Computed values

GaZn2Mg3Y3 in P-62m, no. 189 was studied in r2SCAN, where its mean Bader charge (Y) equals 1.49 e, its mean Bader charge (Mg) equals 1.29 e, its mean Bader charge (Zn) equals -2.56 e and its mean Bader charge (Ga) equals -3.21 e.